First-principles data

With PET-OMAD-S (machine-learned potential), we obtain for YGa3Al2N6 (P-4m2, #115) a min. optical phonon freq. at Γ (imag. as negative) of 51.66 cm⁻¹.
With PET-MAD-S 1.6 (machine-learned potential), we obtain for Pb4HgS5 (R-3m) a min. optical phonon freq. at Γ (imag. as negative) of 24.99 cm⁻¹.
Calculations on Cu3Ti-type Cu3Sn (-3.6% biaxial strain in the (010) plane) with HISS yield a min. optical phonon freq. at Γ (imag. as negative) of 92.59 cm⁻¹.
With MACE-MPA-0 (machine-learned potential), we obtain for MgZnCdHgSe4 (I-4) a min. optical phonon freq. at Γ (imag. as negative) of 35.94 cm⁻¹.
Calculations on Rb2Na2ZrS3Se (P1, #1) (on the lattice of Cs2Na2ZrS3Se) with GGA-PBEsol yield a min. optical phonon freq. at Γ (imag. as negative) of 35.74 cm⁻¹, an average electronic part of the relative permittivity of 3.069 and an orientationally averaged refractive index in the long-wavelength limit of 1.752.
With PET-OMAD-S (machine-learned potential), we obtain for Nb2B (R-3m) (on the lattice of Zr2B) a min. optical phonon freq. at Γ (imag. as negative) of -66.83 cm⁻¹.
Calculations on HgSc2Se4 (P-42m) (on the lattice of HgGa2Se4) with PET-OMat-S (machine-learned potential) yield a min. optical phonon freq. at Γ (imag. as negative) of 16.43 cm⁻¹.
Calculations on Sn3Te4 (R-3m) with DFT-LDA yield a min. optical phonon freq. at Γ (imag. as negative) of 29.81 cm⁻¹.
Calculations on Sn3Ge5 (P-43m, #215) with PET-OMat-S (machine-learned potential) yield a min. optical phonon freq. at Γ (imag. as negative) of 44.82 cm⁻¹.
With HSE, we obtain for WPtCuZn (F-43m, #216) a min. optical phonon freq. at Γ (imag. as negative) of 112.1 cm⁻¹.
Calculations on MnIr2 (C2/m) with MACE-MPA-0 (machine-learned potential) (remark: not the ground state) yield a min. optical phonon freq. at Γ (imag. as negative) of 84.57 cm⁻¹.
When SiC (P63mc) is measured, the thermal conductivity is 4.9 W/(cm K) (6H, 293 K, doping 1e17 cm-3), the thermal conductivity is 4.9 W/(cm K) (6H, single crystal, in the basal plane, 300 K, n-type, N impurity 1e17 per cm3, longitudinal heat flow) and the thermal conductivity is 273 W/(m K) (6H, single crystal, along c, 300 K, semi-insulating). With r²SCAN, we obtain for 6H-carborundum (P6_3mc, #186) a min. optical phonon freq. at Γ (imag. as negative) of 147.4 cm⁻¹, an average lattice thermal conductivity at 300 K of 354.8 W/(m·K), a phonon thermal conductivity perpendicular to the c-axis at 300 K of 401.3 W/(m·K), a c-axis phonon thermal conductivity κph at T = 300 K of 261.8 W/(m·K) and an isotropic average of the lattice thermal conductivity tensor at 300 K in the absence of isotopic disorder of 400.9 W/(m·K).